Calculated properties

- indium(I) bromide (InBr) (Cmcm, No. 63): HSE06+D3 heat of formation -0.68 eV per atom; vs expt.: formation enthalpy -175 kJ/mol (298 K)
- lanthanum yttrium oxide (LaYO3) (R-3, No. 148), biaxially strained by +1.5% in the (11-20) plane: r²SCAN (remark: doubtful) m_h* (harmonic average over directions) 1.537 m₀
- Na2UCl6 (P42/mnm, No. 136): HSE06 theoretical band gap 3.15 eV
- CdZnSi2SbP3 (P1, No. 1): RS-DDH theoretical band gap 1.46 eV
- RhIrAl2 (P4/mmm, No. 123): r²SCAN absorption cross section per unit volume of a small sphere in water from 400 to 700 nm 16 μm²/μm³, absorption cross section per unit volume of a small sphere in water from 700 to 1350 nm 6.6 μm²/μm³
- Fe(TeO3)F (P21/c), (001) surface, ending in O over Te: r²SCAN+U unoccupied surface-state position below the conduction band edge 0.12 eV, half the trace of the surface stress tensor (tensile positive) -0.4 N/m
- X2-Y2SiO5 (C2/c), neutral Si vacancy, Si-rich: r²SCAN net moment change 0.0 μB
- HfNbMo (Imma, No. 74): r²SCAN ρλ product along the least favorable axis 11.8 ×10⁻¹⁶ Ω m²
- Ti3GeC2 (P63/mmc): PBE+D3 elastic tensor component C33 354 GPa, elastic tensor component C44 150 GPa, elastic tensor component C66 141 GPa
- (110)-oriented FePt4 surface (I4/m, No. 87), terminated by half a layer of Fe over Pt: r²SCAN outward displacement of the outermost Fe atoms relative to the slab centre -0.32 Å
- tellurium disulfide (TeS2) (P-3m1, No. 164): HSE06 theoretical minimum direct band gap 0.66 eV
- Ge (110) deposited on AlInAs2 (112) [zincblende (110)], coincidence cell 2: HSE06 (remark: not checked against measurements) valence band offset of Ge with respect to AlInAs2 0.67 eV, conduction band offset of Ge with respect to AlInAs2 -0.03 eV